First-principles data

ordered Hf$_{0.25}$Ti$_{0.75}$C (Pm-3m); r2SCAN; density: 7.12 g/cm³; energy above competing phases: 54 meV/atom; cohesive energy: 7.31 eV/atom; states at Fermi level: 0.11 per eV per atom
Ba2Ga2SiO7 (P21), (100) surface, ending in half a plane of Ba over O; r2SCAN; surface energy: 1.09 J/m²